Sc3SiC (P4/mbm) by GGA-PBE => unit cell volume (10 atoms) 173.2 Å³